Formula	Space group	System	Method	Remark	Static k value
Co1 N2 O1 Sr3	P4/mmm	-	r2SCAN and HSE06	-	17
Al1 In1 S1 Te1	Pm	(001) in-plane biaxial strain of +0.5%	PBEsol	-	21
Ba2 F2 Te2 Zn1	P-4m2	+1.12% [001]/[100] shear strain	r2SCAN	-	12
In2 Mg1 S1 Se1 Te2	P1	-	PBEsol	doubtful	11
Mg2 O6 Sc1 W1	P1	-	r2SCAN+U and HSE06	-	18
Ba2 Hf1 O6 Zr1	P4/mmm	-	PBEsol	-	53
ZnSiO3 ilmenite	-	-	r2SCAN	-	12
NaLiIn2Se4	I-4	-	r2SCAN	-	8
Cd1 Mg1 Te2	Cm	-	r2SCAN and r2SCAN+rVV10	-	9
Be1 Hg1 S2	Pmc21	-	PBEsol	doubtful	13